1. Be$_4$Mg$_3$Se$_2$Te$_5$ (space group R3m, no. 160): PET-MAD-S 1.6+D3(BJ) (machine-learned potential) lowest optical phonon at the zone centre (negative if imaginary) 22.26 cm⁻¹